formula, symmetry, functional, u_rms(S) along a at 298 K [Å], root mean square displacement (RMSD) of S along the crystallographic b axis at 298 K [Å], r.m.s. amplitude of thermal vibration of S along the c-axis at T = 298 K [Å]
K₃MoOS₄H, #31, r²SCAN+rVV10, 0.141, 0.146, 0.162